crystal  symmetry  method  D_calc [g/cm³]  signed distance to the hull of all other phases (positive above) [meV/atom]  atomization energy per atom [eV atom⁻¹]  Fermi-level density of states [per eV per atom]
HfTi3C3N  P21/m  r²SCAN  7.30  33  7.25  0.16